HSE gives Ga2SnTe [I-42d] a net moment of 0.00 μB/atom.

r2SCAN+U predicts that Rb3NpGe2O8 [C2/m] has a net moment of 0.14 μB/atom.

r2SCAN+U gives monoclinic Sr2GaUO6 [#14] a net moment of 0.00 μB/atom.

r2SCAN+rVV10 predicts that orthorhombic Rb2BiTe2 [#36] has a net moment of 0.00 μB/atom.

r2SCAN+rVV10 gives monoclinic LiEuGdTe3 [#12] a net moment of 0.00 μB/atom.

r²SCAN predicts that rhombohedral BaTeO3 [#160] has a net moment of 0.00 μB/atom.

r²SCAN gives hexagonal PaHSe [#187] a net moment of 0.00 μB/atom.

r²SCAN predicts that rhombohedral Na3Cd3RuO8 [#166] has a net moment of 0.07 μB/atom.

r²SCAN gives tetragonal MgNiPt2 [#139] a net moment of 0.34 μB/atom.

r²SCAN predicts that monoclinic Li4PtGaO6 [#5] has a net moment of 0.08 μB/atom.

r²SCAN predicts that tetragonal CaLaYAg [#99] has a net moment of 0.01 μB/atom.

r2SCAN+rVV10 predicts that Sc3TiMnP5 [Pm] (remark: the magnetic order is undecided) has a net moment of 0.37 μB/atom.